Computed values

r²SCAN+rVV10 shifted to the HSE06 gap gives monoclinic GaTlS2 a computed offset of the absorption onset above the band gap of 0.69 eV, a direct optical absorption onset E_onset at 10 μm⁻¹ of 3.62 eV, a direct-transition absorption coefficient α(589 nm) of 0.00 per μm and an ideal PCE at 0.5 μm absorber thickness (direct transitions only) of 4.3 %.

r²SCAN+rVV10 shifted to the HSE06 gap gives KFrSe5 (space group #8) a computed offset of the absorption onset above the band gap of 0.23 eV, a direct optical absorption onset E_onset at 10 μm⁻¹ of 2.21 eV, a direct-transition absorption coefficient α(589 nm) of 4.8 per μm and an ideal PCE at 0.5 μm absorber thickness (direct transitions only) of 20.0 %.

r²SCAN shifted to the HSE06 gap with spin–orbit coupling predicts that Cs2Sr2BiP (space group P4mm) has a computed offset of the absorption onset above the band gap of 0.35 eV, a direct optical absorption onset E_onset at 10 μm⁻¹ of 2.21 eV, a direct-transition absorption coefficient α(589 nm) of 7.6 per μm and an ideal PCE at 0.5 μm absorber thickness (direct transitions only) of 25.3 %.

r²SCAN+rVV10 shifted to the HSE06 gap predicts that PtF4 (space group #64) has a computed offset of the absorption onset above the band gap of 0.37 eV, a direct optical absorption onset E_onset at 10 μm⁻¹ of 2.48 eV, a direct-transition absorption coefficient α(589 nm) of 0.051 per μm and an ideal PCE at 0.5 μm absorber thickness (direct transitions only) of 14.0 %.